| Formula | Symmetry | Functional | Result |
|---|---|---|---|
| FeCo5Ga4 | P4/mmm, no. 123 | r²SCAN | cell volume 116.4 Å³; number of atoms in the cell 10 |
| zircon-type thulium vanadate | - | r²SCAN | volume of the conventional unit cell (24 atoms) 306.7 Å³ |
| PbSn2 | Fm-3m, no. 225 | GGA-PBEsol | conventional cell volume 393.0 Å³; number of formula units Z 4 |
| MoPt2Ag | P4/mmm, no. 123 | HSE12s | cell volume V 62.15 Å³; number of formula units Z 1 |
| SbAuPdSn | P3m1 | GGA-PBE | volume of the conventional unit cell 89.58 Å³; number of formula units Z 1; volume per atom 22.40 Å³ |
| Ag2SrSiS4 | I-42m | GGA-PBE | unit-cell volume (Z = 2) 358.6 Å³ |
| Pd4Cu5 | Immm, no. 71 | EAM (force field) | unit cell volume 240.1 Å³; number of atoms in the cell 18 |
| L10 NiPt | - | MEAM (force field) | unit cell volume 25.99 Å³; number of formula units Z 1 |
| As | Cmce | PBE+D3(BJ) | unit cell volume (8 atoms) 173.9 Å³ |
| ordered inverse spinel lithium iron(II) chloride | - | r²SCAN+U+rVV10 | conventional cell volume (Z = 4) 549.1 Å³ |
| Co7Ga3 | C2/m, no. 12 | r²SCAN | unit cell volume (20 atoms) 231.0 Å³ |
| Li2InScO4 | P-3m1 | GGA-PBEsol | unit cell volume 103.5 Å³; number of atoms in the cell 8 |
| Sc4IrAg3 | P4/mmm, no. 123 | PET-OMat-S (machine-learned potential) | volume of the unit cell 154.9 Å³; number of formula units Z 1 |
| Ba2HfOS3 | Immm | r²SCAN | unit cell volume (14 atoms) 339.5 Å³ |
| NbGe | Fm-3m, no. 225 | optB86b-vdW | cell volume V (Z = 4) 145.2 Å³ |
| barium hexafluorosilicate | R-3m, no. 166 | r²SCAN | volume of the unit cell (hexagonal axes) 313.2 Å³; number of atoms in the cell 24 |
| Rb5KH6 | C2/m, no. 12 | r²SCAN+rVV10 | cell volume V (24 atoms) 614.2 Å³ |
| CoGeTeO6 | P42nm, no. 102 | r²SCAN+U | volume of the unit cell 187.0 Å³; number of formula units Z 2 |
| Ga6AsSb5 | Cm | MACE-MPA-0 (machine-learned potential) | unit-cell volume (Z = 2) 691.0 Å³ |
| chromium disilicide | I4/mmm, no. 139 | r²SCAN | conventional cell volume (Z = 2) 69.66 Å³ |
| PbSrSn2O6 | Fm-3m, no. 225 | r²SCAN | volume of the conventional unit cell (Z = 4) 538.5 Å³; volume per atom 13.46 Å³ |
| carbon | C2/m, no. 12 | GFN1-xTB (tight binding) | conventional cell volume (12 atoms) 71.82 Å³; volume per atom 5.985 Å³ |
| IrPt4Ag3 | P3m1 | MACE-MPA-0 (machine-learned potential) | unit cell volume 130.1 Å³; number of atoms in the cell 8 |
| Li2TlAsBr6 | R-3 | MACE-MPA-0 (machine-learned potential) | volume of the conventional unit cell (hexagonal axes, 30 atoms) 970.6 Å³ |